## Sb7O5F11 (space group C2, monoclinic)
SevenNet-l3i5 (machine-learned potential) results
unit-cell volume (Z = 2): 746.4 Å³
volume per atom: 16.23 Å³